DFT results

## manganese iron niobium oxide (MnFeNb4O12) in P21
r2SCAN+U results
ΔE_hull: 1 meV/atom
ρ_calc: 5.32 g/cm3

## C4H9N7 in P21/m
r2SCAN+rVV10 results
ΔE_hull: 237 meV/atom
E_coh per atom: 4.28 eV/atom
ρ_calc: 1.48 g/cm3

## cesium lanthanum protactinium sulfide (Cs2La2PaS6) in C2/m
r2SCAN+rVV10 results
ΔE_hull: 32 meV/atom
E_coh per atom: 5.32 eV/atom
ρ_calc: 4.27 g/cm3
formation enthalpy with spin-orbit coupling: -2.111 eV/atom

## SrLaAsTe in R3m
r2SCAN+rVV10 results
ΔE_hull: 73 meV/atom
E_coh per atom: 4.80 eV/atom
ρ_calc: 5.39 g/cm3
formation enthalpy with spin-orbit coupling: -1.862 eV/atom